At the DFT-r2SCAN level, recoil-free γ-ray resonance absorption by iridium-193 in Ca2MnIr4Ge3 (P-4m2, No. 115) shows a site-averaged isomer shift δIS (rel. to Ir metal) of 0.33 mm/s.
At the DFT-r2SCAN level, recoil-free γ-ray resonance absorption by iridium-193 in Ir2GeAs (Pmc21, No. 26) shows a site-averaged isomer shift δIS (rel. to Ir metal) of -1.00 mm/s.
At the DFT-r2SCAN level, the 193Ir Mössbauer spectrum of MgHf2MnIr2Al2 (P-4m2) shows a site-averaged isomer shift δIS (rel. to Ir metal) of 0.89 mm/s.
At the DFT-r2SCAN level, recoil-free γ-ray resonance absorption by iridium-193 in Y5Ir3 (P4/ncc, No. 130) shows a site-averaged isomer shift δIS (rel. to Ir metal) of 2.43 mm/s.
According to DFT-r2SCAN, the 193Ir Mössbauer spectrum of La6Ir3Au2 (C2/m) has a site-averaged isomer shift δIS (rel. to Ir metal) of 3.64 mm/s.
According to DFT-r2SCAN, the 193Ir Mössbauer spectrum of CoIr6Zn (C2/m) has a site-averaged isomer shift δIS (rel. to Ir metal) of 0.16 mm/s.
According to DFT-r2SCAN, recoil-free γ-ray resonance absorption by iridium-193 in V2FeIr9 (P4/mmm, No. 123) has a site-averaged isomer shift δIS (rel. to Ir metal) of 0.61 mm/s.
According to DFT-r2SCAN, recoil-free γ-ray resonance absorption by iridium-193 in Nb4VIr5 (P4/mmm, No. 123) has a site-averaged isomer shift δIS (rel. to Ir metal) of 1.13 mm/s.
According to DFT-r2SCAN, recoil-free γ-ray resonance absorption by iridium-193 in TaIr2 (C2/m, No. 12) has a site-averaged isomer shift δIS (rel. to Ir metal) of 0.53 mm/s.
According to DFT-r2SCAN, recoil-free γ-ray resonance absorption by iridium-193 in Mn2CoIr9 (P4/mmm, No. 123) has a site-averaged isomer shift δIS (rel. to Ir metal) of 0.45 mm/s.
According to DFT-r2SCAN, recoil-free γ-ray resonance absorption by iridium-193 in ordered Hf0.5Ti0.5Ir3 (P4/mmm, No. 123) has a site-averaged isomer shift δIS (rel. to Ir metal) of 0.65 mm/s.
According to DFT-r2SCAN, the 193Ir Mössbauer spectrum of V2FeNiIr2Al2 (P-4m2) has a site-averaged isomer shift δIS (rel. to Ir metal) of 1.29 mm/s.